Calculated properties

Zr11HgPb12O36 [#1]
functional: HSE
magnetic moment per formula unit: 0.00 μB

ZnMnO2 [#115]
functional: HSE
remark: other calculations of this phase find no net moment
magnetic moment per formula unit: 5.0 μB

VCu3O3 [#162]
functional: r2SCAN+U
net moment: 0.00 μB per formula unit

TaCuCs2Se4 [#59]
functional: r2SCAN+rVV10
net magnetic moment: 0.00 μB/formula unit

SnSr3S4 [#221]
functional: r²SCAN
magnetic moment: 0.00 μB per formula unit

PtPdAs [#189]
functional: GGA-PBE
total magnetic moment: 0.00 μB per formula unit

BaSb2P [#12]
functional: r2SCAN+rVV10
total magnetic moment: 0.00 μB/formula unit

Au5Pt [#12]
functional: r²SCAN
net moment: 0.00 μB/formula unit

CrTiN2 [R-3m]
functional: r²SCAN
magnetic moment: 2.03 μB per formula unit

SbOF [#129]
functional: r2SCAN+rVV10
magnetic moment per formula unit: 0.00 μB

Pd2Mg4Ac [#136]
functional: r²SCAN
magnetic moment per formula unit: 0.00 μB

Pa2LiRbTe5 [#140]
functional: r2SCAN+rVV10
net magnetic moment: 2.00 μB per formula unit

AmBa4O5 [#79]
functional: r²SCAN
net moment per formula unit: 0.00 μB

CoTeO3F [#14]
functional: PBE+U
net magnetic moment per formula unit: 0.00 μB

Al4Li [#216]
functional: r²SCAN
net magnetic moment: 0.00 μB per formula unit

Fe2BiSi2O9 [#1]
functional: r2SCAN+U+rVV10
total magnetic moment per formula unit: 1.00 μB

Sn3Mg5Si2P10 [#82]
functional: r2SCAN+rVV10
total spin moment: 0.00 μB per formula unit

KSb [#14]
functional: r²SCAN
total spin moment per formula unit: 0.00 μB

hexagonal AlPdGd
functional: r²SCAN
net magnetic moment: 7.37 μB per formula unit

Zn3MnZr2 [#166]
functional: PBEsol+SOC
magnetic moment per formula unit: 0.00 μB

BeMoTaB [#38]
functional: r²SCAN
magnetic moment: 0.00 μB/formula unit

Co4PdPt3 [#99]
functional: HLE17
remark: another spin order may be lower
net moment: 8.74 μB per formula unit

HgSrO2 [#166]
functional: HSE
total magnetic moment: 0.00 μB per formula unit

VMoS4 [#164]
functional: GGA-PBE
remark: another spin order may be lower
magnetic moment per formula unit: 0.81 μB